According to r²SCAN, rhombohedral C3S has a maximum longitudinal piezoelectric stress coefficient of 0.70 C m⁻², a maximum d_33 over all directions of 5.6 pC/N, a maximum shear piezoelectric charge constant of 7.4 pC/N, a magnitude of d_h of 1.1 pC/N, a largest longitudinal piezoelectric voltage constant of 55.6 mV m/N and a (k_t²)_max of 2.8 %.

At the r²SCAN level, GaPd3Ca4 (Pmm2, no. 25) shows a hyperbolic window width of 0.00 eV and a ⟨ε_2^inter⟩ (800–2500 nm) of 33.

According to r²SCAN, CoMg (Fd-3m, no. 227) has a μ_0M of 0.61 T and a DOS spin polarization at E_F of -51 %.

At the GGA-PBEsol level, Pb3Se2Te (P-3m1, no. 164) shows a volume per atom of 30 Å^3/atom.

At the r2SCAN+U level, LaMo3B4O12 (R32, no. 155) (T/K = 600) shows a heat-carrier mean free path (median) of 3.0 nm, a median velocity of the phonons responsible for heat conduction of 2.6 km s⁻¹ and a τ_median of heat-conducting phonons of 1.2 ps.

According to r2SCAN with HSE06 band edges, a C dopant on an As site in Mg2CaAs2 (P-3m1, no. 164) (remark: further charges may be stable) has an unpaired-spin count for q = 0 of 1 and an unpaired-spin count for q = -1 of 0.00.

According to r²SCAN, CdAg2SiTe3S (Cm, no. 8) has a refractive index for light polarized at θ = 72° from z and φ = 180° from x of 2.800, a refractive index for light polarized along the b axis of 2.945 and a refractive index for light polarized at θ = 18° from z and φ = 0° from x of 2.950.

According to r²SCAN, Sc2SiO5 (I41/amd) has a mean polar LO phonon energy of 83 meV.

At the r²SCAN level, the (10-1) facet of Ru2Ca4O9 (P2_1/c, no. 14) (top layer O, then Ca3O, from the bulk band edges) shows a surface EA of 3.0 eV.

According to mBEEF, CaPt2O4 (P42/mmc) has a DOS within ~0.4 eV of E_F of 0.614 states/eV per atom.

At the r²SCAN level, recoil-free γ-ray resonance absorption by tin-119 in Sn4AuCu3La2 (P-4m2, no. 115) shows an average isomer shift relative to CaSnO3 or SnO2 of 1.83 mm/s.

At the r²SCAN level, AuAgTi4 (P4/mmm, no. 123) shows a Ti 3d electron count per atom (filled states) of 2.9, a band center ε_3d − E_F of occupied Ti states of -1.41 eV, an Ag 4d electron count per atom (filled states) of 9.7, a band center ε_4d − E_F of occupied Ag states of -5.42 eV, an Au 5d electron count per atom (filled states) of 9.6 and a band center ε_5d − E_F of occupied Au states of -5.40 eV.